Li14Mn2S9 (P-3) by DFT (r2SCAN) → Mn 3d electron count per atom (filled states) 5.4, barycentre of the filled part of the Mn 3d band referenced to the valence band edge E_v -2.19 eV, S 3p electron count per atom (filled states) 5.3, barycentre of the filled part of the S 3p band referenced to the valence band edge E_v -2.18 eV